First-principles data

* La3SnN in Pm-3m: r2SCAN+rVV10 occupation n_5p per Sn atom 2.9, band center ε_5p − E_F of occupied Sn states -2.03 eV, occupation n_2p per N atom 3.9, band center ε_2p − E_F of occupied N states -3.22 eV
* Mg30TiVO32 in P4/mmm, #123: r2SCAN+U occupation n_3d per Ti atom 2.7, occupied Ti 3d band centre relative to the VBM -1.90 eV, occupation n_3d per V atom 3.6, occupied V 3d band centre relative to the VBM -2.11 eV, occupation n_2p per O atom 5.5, occupied O 2p band centre relative to the VBM -5.92 eV
* NaBaFe4As4 in Cmmm, #65: DFT (r2SCAN) occupation n_4p per As atom 4.3, band center ε_4p − E_F of occupied As states -3.41 eV
* Ca8N4Se in F-43m, #216: DFT (r2SCAN) occupation n_2p per N atom 4.9, occupied N 2p band centre relative to the VBM -1.92 eV, occupation n_4p per Se atom 5.4, occupied Se 4p band centre relative to the VBM -3.62 eV
* C8H3B2Br4MnO3 in P-1, #2: r2SCAN+rVV10 occupation n_3d per Mn atom 5.9, occupied Mn 3d band centre relative to the VBM -1.26 eV, occupation n_1s per H atom 0.7, occupied H 1s band centre relative to the VBM -6.26 eV, occupation n_2p per B atom 1.6, occupied B 2p band centre relative to the VBM -3.85 eV
* Ba2MgAu in Amm2, #38: DFT (r2SCAN) occupation n_5p per Ba atom 6.0, band center ε_5p − E_F of occupied Ba states -14.49 eV, occupation n_5d per Au atom 9.9, band center ε_5d − E_F of occupied Au states -4.56 eV
* BaMg3Au in P21/m: DFT (r2SCAN) occupation n_5p per Ba atom 6.0, band center ε_5p − E_F of occupied Ba states -13.98 eV, occupation n_5d per Au atom 9.8, band center ε_5d − E_F of occupied Au states -4.91 eV
* Y2AgAu3Zn4 in P-4m2: DFT (r2SCAN) occupation n_4d per Y atom 2.3, band center ε_4d − E_F of occupied Y states -2.42 eV, occupation n_4d per Ag atom 9.8, band center ε_4d − E_F of occupied Ag states -5.11 eV, occupation n_5d per Au atom 9.7, band center ε_5d − E_F of occupied Au states -5.12 eV
* Na2IrCuH6 in P-3m1, #164: DFT (r2SCAN) occupation n_5d per Ir atom 8.2, occupied Ir 5d band centre relative to the VBM -3.25 eV, occupation n_3d per Cu atom 9.8, occupied Cu 3d band centre relative to the VBM -1.39 eV, occupation n_1s per H atom 1.3, occupied H 1s band centre relative to the VBM -4.62 eV
* Sr2Mg4Au3Zn in P-4m2, #115: DFT (r2SCAN) occupation n_5d per Au atom 9.9, band center ε_5d − E_F of occupied Au states -4.91 eV, occupation n_3d per Zn atom 10, band center ε_3d − E_F of occupied Zn states -7.53 eV
* GeNF in Cmc2_1, #36: r2SCAN+rVV10 occupation n_4s per Ge atom 0.8, occupied Ge 4s band centre relative to the VBM -10.01 eV, occupation n_4p per Ge atom 1.1, occupied Ge 4p band centre relative to the VBM -4.55 eV, occupation n_2p per N atom 4.4, occupied N 2p band centre relative to the VBM -3.05 eV
* La2TiPdAs2O2 in P-4m2, #115: DFT (r2SCAN) occupation n_5d per La atom 1.4, occupied La 5d band centre relative to the VBM -4.30 eV, occupation n_4f per La atom 0.2, occupied La 4f band centre relative to the VBM -3.45 eV, occupation n_3d per Ti atom 2.8, occupied Ti 3d band centre relative to the VBM -2.15 eV
* Rb3CeF6 in Fm-3m, #225: r2SCAN+U occupation n_2p per F atom 5.6, occupied F 2p band centre relative to the VBM -5.58 eV
* nevskite (bismuth monoselenide) in P-3m1, #164: r2SCAN+rVV10 occupation n_6s per Bi atom 1.9, band center ε_6s − E_F of occupied Bi states -11.08 eV, occupation n_6p per Bi atom 2.6, occupation n_4p per Se atom 4.5, band center ε_4p − E_F of occupied Se states -3.39 eV
* Na4PuO4(OH)3·2H2O in P-1, #2: r2SCAN+U occupation n_1s per H atom 0.3, occupied H 1s band centre relative to the VBM -5.72 eV
* YIrGaAl4 in P4/mmm, #123: DFT (r2SCAN) occupation n_4p per Ga atom 2.2, band center ε_4p − E_F of occupied Ga states -3.07 eV, occupation n_3p per Al atom 2.0, band center ε_3p − E_F of occupied Al states -3.92 eV